Simulation summary

TaVF6 [R-3m] / hybrid DFT (HSE06) / max abs(m) in V atomic spheres 2.27 μ_B / max abs(m) in Ta atomic spheres 0.39 μ_B
La3SnO [Pm-3m], +0.8% biaxial strain in the (001) plane / hybrid DFT (HSE06) / DOS near EF (about ±0.2 eV) 0.765 states/eV per atom / elastic strain energy 1.292 meV per atom / average in-plane stress (σxx + σyy)/2 (tensile > 0) 1.036 GPa
Cd4SSeTe2 [Pmm2] / DFT (r2SCAN) / ΔHf -0.52 eV per atom
Cu3GeO4 [Pmn2_1] / r2SCAN+U / ΔHf -1.05 eV per atom
Mg2ScTaO6 [R3], +1.5% biaxial strain in the (0001) plane / DFT (PBEsol) / softest optical mode frequency at q = 0 (negative if unstable) 187.7 cm-1 / ε∞ (isotropic average) 4.378 / mean long-wavelength refractive index 2.092 / linear birefringence (e-ray index minus o-ray index) -0.049
HgZn3S4 [Cm], at 2 GPa / DFT (r2SCAN) / softest optical mode frequency at q = 0 (negative if unstable) 27.26 cm-1
Sc4Pd3Cu [P4/mmm] / DFT (r2SCAN) / bulk modulus K 115 GPa
Cs2KAlF6 [Fm-3m], on the lattice of Cs2KSbF6 / PBE0 / theoretical direct gap Eg,dir 8.311 eV
chalcopyrite copper aluminum ditelluride / DD-RSH-CAM with spin-orbit coupling / theoretical bandgap difference (lowest direct − fundamental, DD-RSH-CAM) 0.05 eV
Ba3SrRu2O9 [C2/c], at 300 K / DFT (r2SCAN) / cutoff frequency for 50% of the phonon heat transport in 100 nm grains 67 cm-1 / cutoff frequency for 90% of the phonon heat transport in 100 nm grains 479 cm-1
La2SeSF2 [P4mm], at 600 K / DFT (r2SCAN) / cutoff frequency for 50% of the phonon heat transport in 100 nm grains 65 cm-1 / cutoff frequency for 90% of the phonon heat transport in 100 nm grains 159 cm-1
rutile-type cobalt(II) fluoride (101)/α-Li2O (111) interface / r2SCAN+rVV10 with HSE06 band edges / VBM of CoF2 relative to Li2O -0.49 eV / CBM of CoF2 relative to Li2O -2.19 eV